{"formula": "LiEuAsS₃", "sg": "P2₁/c, no. 14", "xc": "r²SCAN", "mean Bader basin volume (Li) [Å³]": 4.0, "mean Bader basin volume (Eu) [Å³]": 19.6, "mean Bader basin volume (As) [Å³]": 18.9, "mean Bader basin volume (S) [Å³]": 29.1}
{"formula": "SrBa₂Br₅Cl", "sg": "Cm, no. 8", "xc": "r²SCAN", "volume [Å³ per atom]": 36.0}
{"formula": "Co₅AgCu", "sg": "I4mm, no. 107", "xc": "HSE", "net moment [μB per atom]": 1.36}
{"formula": "C₂₃H₁₄O₃", "sg": "P1̄, no. 2", "xc": "r2SCAN+rVV10", "electron mass (at 18° from b) [m_e]": 13, "electron mass (at 17° from [1−11]) [m_e]": 29, "electron mass (at 24° from the normal to the bc plane) [m_e]": 30}
{"formula": "Sr₂CdAs₂", "sg": "Cmc2₁, no. 36", "xc": "r2SCAN+rVV10", "mean electron mass [electron masses]": 0.15}
{"formula": "Ca2Ni5Zn12", "sg": "R-3m", "xc": "r²SCAN", "width of hyperbolic range [eV]": 0.00, "mean interband ε2 from 800 to 2500 nm": 49}
{"formula": "Cs₂Ga₇Te", "sg": "R3̄m, no. 166", "xc": "r2SCAN+rVV10", "density [g/cm³]": 4.96, "energy above competing phases [meV/atom]": -2, "cohesive energy [eV/atom]": 2.92, "states at Fermi level [per eV per atom]": 0.17}
{"formula": "FeIrCuGa", "sg": "F4̄3m, no. 216", "xc": "r²SCAN", "interband ε2 (3 eV)": 17, "interband ε2 (5 eV)": 7.7}
{"formula": "Ca₄Pt₃Ag", "sg": "R3̄m, no. 166", "case": "(101̄0) face, 4.3 Å thick layer", "xc": "GGA-PBEsol", "density of states within about 0.2 eV of the Fermi level [states/eV per atom]": 0.435}
{"formula": "Zr₂TiSe₆", "sg": "C2/m, no. 12", "case": "electron carriers", "xc": "r2SCAN+SOC", "remark": "The undoped crystal's own electrons and holes change the coefficient by 10 μV/K or more up to 10¹⁹ per cm³ at 300 K, up to 10²⁰ at 600 K and up to 10²⁰ at 900 K, and the second set's often at heavier doping and lower temperature too. Those values, of which some even have their sign reversed, hang on the gap, and on giving electrons and holes the same relaxation time. r2SCAN usually makes a gap too narrow. HSE06 gives these bands a gap of 0.47 eV", "Seebeck coefficient at 900 K (doping 1e+18 per cm³) [μV/K]": 47, "Seebeck coefficient at 900 K (doping 1e+19 per cm³) [μV/K]": 38, "Seebeck coefficient at 900 K (doping 1e+20 per cm³) [μV/K]": -60, "Seebeck coefficient at 900 K (doping 1e+21 per cm³) [μV/K]": -144}
{"formula": "Rh₃Zn₈", "sg": "C2/m, no. 12", "xc": "r²SCAN", "bulk modulus [GPa]": 151}
{"formula": "RbRuAsO6", "sg": "P312", "xc": "r²SCAN", "energy above hull [meV/atom]": 62, "cohesive energy [eV/atom]": 4.26, "density [g/cm³]": 4.30}